Calculated properties

Calculations on tetragonal Ga₄Zn₂Ta [I4/mmm] with DFT-r2SCAN yield an abs. cross section per particle volume (small sphere in water, 400–700 nm) of 13 μm²/μm³ and an abs. cross section per particle volume (small sphere in water, 700–1350 nm) of 6.0 μm²/μm³. Calculations on trigonal NpInCdBr₆ [P3̄1c] with r2SCAN+U yield a computed VBM–CBM gap of 2.5 eV.